Simulation summary

When In2Ga2AlAs5 (indium gallium aluminum arsenide) [Imm2] is calculated with MACE-MPA-0+D3(BJ) (machine-learned potential), the cell volume V is 501.3 Å³, the number of formula units Z is 2 and the volume per atom is 25.07 Å³.
We ran HSE06+D3 on C3H20N4Se10 [Fmm2] and found that its volume of the unit cell (Z = 4) is 2363 Å³.
We ran r²SCAN on AgZnVO4 (silver zinc vanadium oxide) [Pc] and found that its volume of the conventional unit cell is 216.2 Å³ and its number of formula units Z is 2.
We ran r2SCAN+rVV10 on La2S3 (lanthanum sulfide) [R-3c] and found that its unit cell volume (hexagonal axes) is 881.7 Å³ and its number of formula units Z is 6.
We ran GGA-PBEsol on hcp Hf [P6_3/mmc] and found that its cell volume is 43.08 Å³, its number of atoms in the cell is 2 and its volume per atom is 21.54 Å³.
We ran r2SCAN+rVV10 on LiAl(CO3)2·10H2O [P-1] and found that its volume of the conventional unit cell (Z = 1) is 303.2 Å³.
We ran r²SCAN on LiSn3 [Pm-3m] and found that its cell volume V (Z = 1) is 98.36 Å³.
When EuIr2Si2 (europium iridium silicide) [I4/mmm] is calculated with PBE+D3, the unit cell volume (Z = 2) is 166.7 Å³ and the volume per atom is 16.67 Å³.
We ran r2SCAN+D3 on Be2SiO4 [R-3] and found that its volume of the unit cell (hexagonal axes, 126 atoms) is 1100 Å³.
When B2 RbI is calculated with PET-OMat-S (machine-learned potential), the cell volume (2 atoms) is 90.78 Å³.
We ran GGA-PBEsol on CdZnO2 (cadmium zinc oxide) [P3m1] and found that its cell volume V is 55.48 Å³, its number of formula units Z is 1 and its volume per atom is 13.87 Å³.
When Na3As (sodium arsenide) [Fm-3m] is calculated with GGA-PBEsol, the unit cell volume is 356.6 Å³ and the number of formula units Z is 4.